| Formula | Space group | Functional | Result |
|---|---|---|---|
| Au1 Pd12 Pt3 | #123 | r2SCAN | partial DOS of Pd 4d states at E$_{F}$ per eV and Pd atom 1.29; partial DOS of Pt 5d states at E$_{F}$ per eV and Pt atom 1.46; partial DOS of Au 5d states at E$_{F}$ per eV and Au atom 0.34 |
| Y2Cu2Zn | P4/mbm | r2SCAN | partial DOS of Y 4d states at E$_{F}$ per eV and Y atom 1.30; partial DOS of Cu 3d states at E$_{F}$ per eV and Cu atom 0.081; partial DOS of Zn 3d states at E$_{F}$ per eV and Zn atom 0.008 |
| As1 S1 Sn4 Te2 | #10 | r2SCAN+rVV10 | partial DOS of Sn 5s states at E$_{F}$ per eV and Sn atom 0.15; partial DOS of Sn 5p states at E$_{F}$ per eV and Sn atom 0.16; partial DOS of As 4s states at E$_{F}$ per eV and As atom 0.025; partial DOS of As 4p states at E$_{F}$ per eV and As atom 0.48; partial DOS of Te 5s states at E$_{F}$ per eV and Te atom 0.017; partial DOS of Te 5p states at E$_{F}$ per eV and Te atom 0.31 |
| Al4 Au3 La2 Sc1 | #115 | r2SCAN | partial DOS of La 5d states at E$_{F}$ per eV and La atom 0.86; partial DOS of La 4f states at E$_{F}$ per eV and La atom 0.11; partial DOS of Sc 3d states at E$_{F}$ per eV and Sc atom 1.18; partial DOS of Au 5d states at E$_{F}$ per eV and Au atom 0.11; partial DOS of Al 3p states at E$_{F}$ per eV and Al atom 0.60 |
| chi-Fe$_{5}$C$_{2}$ | - | r2SCAN | partial DOS of Fe 3d states at E$_{F}$ per eV and Fe atom 0.53; partial DOS of C 2p states at E$_{F}$ per eV and C atom 0.17 |
| NbVPt2 | Cmmm | r2SCAN | partial DOS of Nb 4d states at E$_{F}$ per eV and Nb atom 0.81; partial DOS of V 3d states at E$_{F}$ per eV and V atom 0.93; partial DOS of Pt 5d states at E$_{F}$ per eV and Pt atom 0.21 |
| C1 Mn20 Si12 | #10 | r2SCAN | partial DOS of Mn 3d states at E$_{F}$ per eV and Mn atom 0.57; partial DOS of Si 3p states at E$_{F}$ per eV and Si atom 0.13; partial DOS of C 2p states at E$_{F}$ per eV and C atom 0.19 |
| Mn1 P1 W1 | #62 | r2SCAN | partial DOS of W 5d states at E$_{F}$ per eV and W atom 0.54; partial DOS of Mn 3d states at E$_{F}$ per eV and Mn atom 0.57; partial DOS of P 3p states at E$_{F}$ per eV and P atom 0.063 |
| Al3 Au6 Ca2 | #167 | r2SCAN | partial DOS of Ca 3d states at E$_{F}$ per eV and Ca atom 0.33; partial DOS of Au 5d states at E$_{F}$ per eV and Au atom 0.079; partial DOS of Al 3p states at E$_{F}$ per eV and Al atom 0.55 |
| Li1 Pa3 Rb4 S8 | #166 | r2SCAN+rVV10 | partial DOS of Pa 6d states at E$_{F}$ per eV and Pa atom 0.55; partial DOS of Pa 5f states at E$_{F}$ per eV and Pa atom 1.28; partial DOS of S 3p states at E$_{F}$ per eV and S atom 0.047 |
| Pt1 S7 Ta2 | #12 | r2SCAN+rVV10 | partial DOS of Pt 5d states at E$_{F}$ per eV and Pt atom 0.046; partial DOS of Ta 5d states at E$_{F}$ per eV and Ta atom 0.18; partial DOS of S 3p states at E$_{F}$ per eV and S atom 0.052 |
| Fe1 Ir2 | #164 | r2SCAN | partial DOS of Fe 3d states at E$_{F}$ per eV and Fe atom 0.98; partial DOS of Ir 5d states at E$_{F}$ per eV and Ir atom 1.06 |